| compound | functional | result |
|---|---|---|
| cubic TiN(100) deposited on monoclinic Ba2TiO4(001) | r²SCAN+rVV10 | closest atomic contact across the interface 2.10 Å; interface dipole Δ 1.50 eV |
| Fm-3m TiN(100) on Pm-3m PbTiO3(100) | r²SCAN+rVV10 | closest atomic contact across the interface 1.93 Å; interface dipole Δ -1.09 eV |
| P-4m2 Ga2AsP(001) [zincblende (100)] on F-43m BeTe(100), fit 2 | r²SCAN+rVV10 | minimum atom–atom separation across the interface 2.18 Å |
| P-3m1 Ag2F(10-10) on P42/nmc ZrO2(001) | r²SCAN+rVV10 | closest atomic contact across the interface 2.16 Å; interface dipole Δ -0.92 eV |
| P6/mmm La10Si8O3(10-10) on R-3 NaBiO3(0001) | r²SCAN+rVV10 | closest atomic contact across the interface 2.17 Å; interface dipole Δ -1.38 eV |
| SiO2(101) (I-42d) deposited on trigonal CaMg2Sb2(10-11) | r²SCAN+rVV10 | closest atomic contact across the interface 2.02 Å |
| F-43m InAs(110) on Pn-3m Cu2O(110) | r²SCAN+rVV10 | closest atomic contact across the interface 2.28 Å |
| hexagonal Hf(0001) deposited on rhombohedral CdCl2(0001) | r²SCAN+rVV10 | closest atomic contact across the interface 2.48 Å; interface dipole Δ 0.35 eV |
| tetragonal In(101) deposited on rhombohedral Bi2Te2S(0001) | r²SCAN+rVV10 | closest atomic contact across the interface 3.28 Å; interface dipole Δ -0.247 eV |
| orthorhombic Ru5Si3(100) deposited on orthorhombic Cu2MgSiS4(110) | r²SCAN+rVV10 | closest atomic contact across the interface 2.29 Å; interface dipole Δ -0.123 eV |
| monoclinic Y2MoO6(100) deposited on tetragonal Si3Ge(110) [diamond structure (100)] | r²SCAN+rVV10 | closest atomic contact across the interface 1.64 Å; interface dipole Δ -0.49 eV |
| hexagonal YB2(11-20) deposited on orthorhombic GeSe(100) | r²SCAN+rVV10 | closest atomic contact across the interface 2.02 Å; interface dipole Δ -1.15 eV |